First-principles data

At the PBEsol level, Zr2N2S (P-3m1) shows an E_form of -1.85 eV atom⁻¹.